Calculated properties

orthorhombic SiSe<sub>2</sub> by r²SCAN+rVV10 => unit cell volume (12 atoms) 335.9 Å³
HfTiN2 in P4/mmm by r²SCAN => unit cell volume 42.68 Å³, number of formula units Z 1
In<sub>2</sub>SiS in P3m1 by r²SCAN => unit cell volume (Z = 1) 110.2 Å³
Nb2WMo in Fm-3m by PET-MAD-S 1.6 (machine-learned potential) => unit cell volume 271.4 Å³, number of formula units Z 4
TbBO<sub>3</sub> in R-3c by r²SCAN => unit cell volume (hexagonal axes) 361.8 Å³, number of formula units Z 6, volume per atom 12.06 Å³
CdAg<sub>2</sub>I<sub>4</sub> in I-42m by GFN1-xTB (tight binding) => unit cell volume 529.8 Å³, number of formula units Z 2
SnTaS<sub>3</sub> in Pnma by r²SCAN+rVV10 => unit cell volume 431.4 Å³, number of formula units Z 4
PbSiGe<sub>2</sub> in R3m by PBEsol => unit cell volume (hexagonal axes, 12 atoms) 312.5 Å³
ordered Y<sub>2</sub>Al<sub>0.5</sub>Ga<sub>0.5</sub>Si<sub>2</sub> in C2/m by LDA => unit cell volume (20 atoms) 386.4 Å³
Ti<sub>6</sub>W<sub>3</sub>Co<sub>2</sub>Ni in Cmmm by HSE06 (remark: doubtful: the cells may be in different spin or electronic states, so their differences needn't come from the stated change) => unit cell volume (Z = 2) 347.7 Å³
MgCd<sub>3</sub>Te<sub>4</sub> in P-43m by PET-MAD-S 1.6 (machine-learned potential) => unit cell volume 278.1 Å³, number of formula units Z 1, volume per atom 34.76 Å³
chalcopyrite AgAlSe<sub>2</sub> by PET-MAD-S 1.6 (machine-learned potential) => unit cell volume (16 atoms) 393.5 Å³, volume per atom 24.59 Å³